DFT results

* orthorhombic Ga2Hf (Imma): r2SCAN meta-GGA d_NN(Ga–Ga) 2.50 angstrom, shortest Hf–Ga distance 2.85 angstrom
* monoclinic AlZn6Ag2 (C2/c): r2SCAN meta-GGA d_NN(Zn–Zn) 2.52 angstrom, shortest Ag–Zn distance 2.64 angstrom, shortest Zn–Al distance 2.67 angstrom
* tetragonal Pt2Co (I41/amd): r2SCAN meta-GGA d_NN(Co–Co) 2.65 angstrom, shortest Co–Pt distance 2.66 angstrom, d_NN(Pt–Pt) 2.66 angstrom
* CaSnS2 (Pmn21): r2SCAN meta-GGA shortest Sn–S distance 2.74 angstrom, shortest Ca–S distance 2.78 angstrom
* rhombohedral Pd6La2BAs (R-3m): r2SCAN meta-GGA shortest Pd–B distance 2.08 angstrom, shortest Pd–As distance 2.59 angstrom, shortest La–Pd distance 3.01 angstrom
* monoclinic C10H10N2S6Zn (C2/c): r²SCAN+rVV10 shortest H–C distance 1.08 angstrom, shortest N–C distance 1.34 angstrom, shortest N–Zn distance 2.05 angstrom, d_NN(S–S) 2.05 angstrom
* BaZr2Bi2 (I4/mmm): r²SCAN+rVV10 shortest Zr–Bi distance 3.02 angstrom, shortest Ba–Bi distance 3.68 angstrom
* monoclinic CsSb2 (C2/m): r²SCAN+rVV10 d_NN(Sb–Sb) 2.83 angstrom, shortest Cs–Sb distance 3.93 angstrom
* Rb4BeBr6 (Cm): r²SCAN+rVV10 shortest Be–Br distance 2.15 angstrom, shortest Rb–Br distance 3.25 angstrom
* cubic Fe4Cu3EuO12 (Im-3): r²SCAN+U shortest Cu–O distance 1.86 angstrom, shortest Fe–O distance 2.00 angstrom, shortest Eu–O distance 2.60 angstrom
* TaFeAl (Amm2): r2SCAN meta-GGA d_NN(Fe–Fe) 2.37 angstrom, d_NN(Al–Al) 2.41 angstrom, shortest Fe–Al distance 2.42 angstrom, shortest Ta–Al distance 2.83 angstrom, shortest Ta–Fe distance 2.85 angstrom
* CaMg6Ni6 (Immm): r2SCAN meta-GGA d_NN(Ni–Ni) 2.55 angstrom, shortest Mg–Ni distance 2.60 angstrom, shortest Ca–Mg distance 2.91 angstrom
* hexagonal AgPd5Mg3 (P63/mcm): r2SCAN meta-GGA shortest Mg–Pd distance 2.54 angstrom, d_NN(Ag–Ag) 2.72 angstrom, d_NN(Pd–Pd) 2.72 angstrom
* triclinic Li3CoB2O6 (P-1): r²SCAN+U shortest B–O distance 1.34 angstrom, shortest Co–O distance 1.82 angstrom, shortest Li–O distance 1.90 angstrom
* U3Si (I4/mcm): r2SCAN meta-GGA d_NN(U–U) 2.83 angstrom, shortest U–Si distance 2.99 angstrom
* orthorhombic Al3V12Ti (Pmmm): r2SCAN meta-GGA d_NN(V–V) 2.30 angstrom, shortest V–Al distance 2.67 angstrom, shortest Ti–V distance 2.68 angstrom
* triclinic C24H28B2CaN16O2 (P-1): r²SCAN+rVV10 shortest O–H distance 0.99 angstrom, shortest C–H distance 1.08 angstrom, shortest C–N distance 1.32 angstrom, shortest B–N distance 1.54 angstrom, shortest Ca–O distance 2.31 angstrom
* LiAl2SbO6 (R3): r2SCAN meta-GGA shortest Al–O distance 1.85 angstrom, shortest Sb–O distance 1.96 angstrom, shortest Li–O distance 2.01 angstrom
* rhombohedral C3H9In: r²SCAN+rVV10 shortest C–H distance 1.09 angstrom, shortest In–C distance 2.17 angstrom
* orthorhombic NpBaS3 (Pnma): r²SCAN+rVV10 shortest Np–S distance 2.66 angstrom, shortest Ba–S distance 3.15 angstrom
* monoclinic PaCr2Na2S6 (C2/m): r2SCAN meta-GGA shortest Cr–S distance 2.46 angstrom, shortest Pa–S distance 2.66 angstrom, shortest Na–S distance 2.81 angstrom
* RbInThBr6 (P-31c): r²SCAN+rVV10 shortest Th–Br distance 2.84 angstrom, shortest In–Br distance 3.25 angstrom, shortest Rb–Br distance 3.39 angstrom
* Ta3O2 (Aem2): r2SCAN meta-GGA shortest Ta–O distance 2.12 angstrom, d_NN(Ta–Ta) 2.68 angstrom
* tetragonal In5CoZr (P4/mmm): r2SCAN meta-GGA shortest Co–In distance 2.66 angstrom, d_NN(In–In) 2.89 angstrom, shortest Zr–In distance 3.14 angstrom